DFT results

crystal  space group  system  functional  result  expt.
HoBiCd2O6  #146  gap: HSE06, wavelength: 589, thickness: 500  PBE with independent particles and HSE06's gap  electronic permittivity by independent particles 4.67  -
ilmenite-type CuVO3  #148  gap: HSE06, wavelength: 589, thickness: 500  r2SCAN with independent particles and HSE06's gap  electronic permittivity by independent particles 14.00  -
AcSeBr  #14  -  r2SCAN with independent particles and HSE06's gap  electronic permittivity by independent particles 4.50; Abbe number 17.9; spread of the onset of absorption between polarisations 0.60 eV; absorption coefficient at 589 nm 0.00 per μm  -
Sr2Sb2O2S3  #15  -  r2SCAN+rVV10 with independent particles and HSE06's gap  electronic permittivity by independent particles 7.13; spread of the onset of absorption between polarisations 0.72 eV; limiting solar efficiency of a film 500 nm thick 13.8 %; absorption coefficient at 589 nm 0.00 per μm  -
paraelectric SbSI  Pnma  -  r2SCAN+D4 with independent particles and r2SCAN+D4's gap  electronic permittivity by independent particles 10.02; spread of the onset of absorption between polarisations 0.12 eV  SbSI (phase not stated): electronic permittivity 10 (along c, 295 K)
defect chalcopyrite zinc indium telluride  -  -  r2SCAN+rVV10 with independent particles and HSE06's gap  electronic permittivity by independent particles 8.62; spread of the onset of absorption between polarisations 0.08 eV; limiting solar efficiency of a film 100 nm thick 17.1 %; absorption coefficient at 589 nm 3.48 per μm  -
K2Ti2O5  C2/m  -  r2SCAN with independent particles and HSE06's gap  electronic permittivity by independent particles 3.34; Abbe number 32.5; spread of the onset of absorption between polarisations 0.59 eV; limiting solar efficiency of a film 500 nm thick 0.0 %; absorption coefficient at 589 nm 0.00 per μm  -
SrMg2MoN4  I-42m  -  r2SCAN with independent particles and HSE06's gap  electronic permittivity by independent particles 5.65; Abbe number 15.8; spread of the onset of absorption between polarisations 0.05 eV; absorption coefficient at 589 nm 0.00 per μm  -